{"compound": "ScZrN", "space_group": "P-6m2, No. 187", "method": "r2SCAN meta-GGA", "elastic stiffness C11 [GPa]": 291, "elastic stiffness C12 [GPa]": 82.1, "elastic stiffness C13 [GPa]": 41.5, "elastic stiffness C33 [GPa]": 226, "elastic stiffness C44 [GPa]": 34.5}